r2SCAN+U gives Cd2Ni3TeO8 (P4332) a ρ_calc of 6.45 g/cm³ and an E_hull (compound itself excluded from the hull) of 14 meV per atom.

DFT-r2SCAN predicts that RbMn4S8 (R-3m) (remark: the magnetic order is undecided) has a magnetization M of 0.40 Bohr magnetons per atom.

r2SCAN+U predicts that Zr9VO20 (P1) has a ferroelectric switching barrier (upper bound) of 56.1 meV per atom.

r2SCAN+rVV10 gives In3SbTe2 (indium antimony telluride) (I4/mmm, #139) an average interband ε₂ between 800 and 2500 nm of 15.

r2SCAN+rVV10 predicts that a chemically disordered alloy of Nb0.5Ta0.5S2 (P63/mmc, #194) has a ΔEf of -1.22 eV atom⁻¹.

r2SCAN+rVV10 predicts that trirutile cobalt(II) tantalate has a local spin moment on Co of 2.57 μB.

r2SCAN+rVV10 gives the AuSn (10-11)/BaPd (010) interface a work per unit area to separate the interface into two free surfaces of 1.73 J/m^2, a closest atomic contact across the interface of 2.66 Å and a contact potential difference Φ(AuSn) − Φ(BaPd) of 2.42 eV.

DFT-r2SCAN predicts that C on Al's site next to Ga on Al's site in α-Al2O3 (R-3c) (remark: C_Al–Ga_Al(-4) has rearranged away from the named sites; the host may rearrange around C_Al–Ga_Al(-4); C_Al–Ga_Al(-4) may not be converged; the host may rearrange around C_Al(-3)) has an E_bind (positive = bound) for (C_{Al}-Ga_{Al}) (q = -4) formed from C_{Al} (q = -3) + Ga_{Al} (q = -1) of 2.24 eV.

DFT-r2SCAN predicts that NASICON-type KSn2(PO4)3 has an elastic stiffness constant C11 of 107 GPa, an elastic stiffness constant C12 of 9.7 GPa, an elastic stiffness constant C13 of 45.6 GPa, an elastic stiffness constant C33 of 160 GPa, an elastic stiffness constant C44 of 64.9 GPa and an elastic stiffness constant C14 of -7.1 GPa.

PET-OMAD-S (machine-learned potential) gives Ag3PO4 (silver(I) phosphate) (P-3m1, #164) (+1% axial strain along [11-20] at fixed cross-section) a lowest Γ-point phonon frequency excluding acoustic modes (imaginary reported as negative) of 49.16 1/cm.

DFT-r2SCAN predicts that La1 S3 V1 (Pnma, #62) has a saturation magnetic polarisation Js of 0.23 T.

In the lab, unstrained KNbO3 (Amm2) shows an electronic permittivity of 4.69 and a refractive index of 2.3. DFT-PBEsol predicts that orthorhombic potassium metaniobate (biaxial ε∥ = +2.4%, (001) plane) has a lowest Γ-point phonon frequency excluding acoustic modes (imaginary reported as negative) of -226.2 1/cm, a mean electronic dielectric constant ε∞ of 5.573 and a long-wavelength index of refraction (isotropic average) of 2.361.

r2SCAN+rVV10 gives Al2 Mg1 Te4 (P-42m, #111) a ΔEf of -0.67 eV atom⁻¹.

r2SCAN+rVV10 gives the NbSb2 (20-1)/Cu (110) interface a work per unit area to separate the interface into two free surfaces of 2.26 J/m^2, a closest atomic contact across the interface of 2.47 Å and a contact potential difference Φ(NbSb2) − Φ(Cu) of 0.276 eV.

r2SCAN+U gives Fe1 In1 O4 Zn1 (P2/m, #10) a ρ_calc of 6.00 g/cm³ and an E_hull (compound itself excluded from the hull) of 1 meV per atom.

DFT-PBEsol gives Bi1 Cs1 O2 (C2/c, #15) a ΔEf of -1.37 eV atom⁻¹.

r2SCAN+U gives pyroxene CaNiGe2O6 (T/K = 300) an a-axis lattice thermal conductivity of 5.3 W/m-K, a phonon thermal conductivity along b of 4.6 W/m-K and a κph ∥ c of 7.1 W/m-K.

DFT-HSE06 gives Ba3 Cu2 O5 (Immm, #71) a max. abs. magnetic moment per Cu atom (within atomic spheres) of 0.62 μB.

DFT-r2SCAN gives a (100)-oriented Hf3 N2 O3 surface (Cmcm, #63) (Hf3 N2 O3 termination above Hf3 N2 O3) an occupied surface-state energy relative to the VBM of 0.41 eV and a half the trace of the surface stress tensor (tensile positive) of 1.9 N/m.

r2SCAN+rVV10 gives C10H8CoN6O4S2 (P-1, #2) a magnetization M of 0.00 Bohr magnetons per atom.

DFT-r2SCAN predicts that Ba8 In1 Sn2 (C2/m, #12) has a DOS(EF) (with SOC) of 0.32 per eV per atom.

DFT-r2SCAN predicts that HfCuSi2 (P4/nmm) has a maximum phonon frequency of 382 1/cm, a centroid of the phonon DOS of 223 1/cm, a Debye temperature from the mean phonon frequency of 427 K, a width of the largest phonon bandgap of 24 1/cm, an energy of zero-point lattice vibrations of 41.4 meV per atom and a mass-specific isochoric heat capacity at 298 K of 0.300 J/g·K.

DFT-HSE06 predicts that C on Si's site next to interstitial Li in alpha-quartz SiO2 (P3221) (remark: C_Si–Li_i can rearrange into a lower defect; shallow levels aren't counted) has a most positive stable charge state of 1 e and a lowest stable q of -1 e.

DFT-r2SCAN gives Co1 H6 Rb1 Sr1 (F-43m, #216) an average partial charge on rubidium by Bader partitioning of 0.76 e, an average partial charge on strontium by Bader partitioning of 1.59 e, an average partial charge on cobalt by Bader partitioning of 0.43 e and an average partial charge on hydrogen by Bader partitioning of -0.46 e.

DFT-PBEsol predicts that a Ti substitutional on In in a sheet of InCl3 (indium trichloride) (1 of 8 replaced) has a conduction band minimum below the vacuum level of 5.02 eV.

r2SCAN with HSE06 band edges predicts that interstitial H in SrVO2(SeO3)F (Pbca) (remark: further charges may be stable) has a no. of unpaired electrons for defect charge +1 of 0.00 and a no. of unpaired electrons for defect charge 0 of 1.

r2SCAN+rVV10 gives Al6Sb4Te3 (Cc) a r2SCAN Boltzmann-transport lattice thermal conductivity κl along the best-conducting direction at room temperature of 8.85 W/m-K.

LDA (VWN) gives A15 Mo3Pt (Pm-3n, #223) a D(E) averaged from about 0.2 eV below to about 0.2 eV above EF of 1.058 states/eV per atom.

DFT-r2SCAN gives Al2 Mg1 Pd2 Sc1 (P-3m1, #164) a wavelength at the reflectance minimum of 520 nm and a R_min at the reflectivity dip of 44 %.

DFT-r2SCAN gives Al2 Pt9 Rh1 (P4/mmm, #123) a density of states at the Fermi energy of 0.94 per eV per atom.

DFT-r2SCAN predicts that Al1 Ca2 Ge4 Pt3 (P-4m2, #115) has a ρ_calc of 8.69 g/cm³.

r2SCAN+rVV10 with HSE06 band edges gives a Ho substitutional on Na in Cl6 Cs2 Er1 Na1 (Fm-3m, #225) a zero-phonon transition energy for hole capture by the q = +1 defect of 4.96 eV, a dFC (hole capture, initial charge state +1) of 0.65 eV, an average vibrational quantum for hole capture by a center of charge +1 of 34 meV, a lower bound on the Huang–Rhys factor S for hole capture in charge state +1 of 19.2, a classical NMP hole-capture barrier (initial charge state +1) of 7.16 eV and an emission maximum assuming radiative hole capture by a center of charge +1 of 4.31 eV.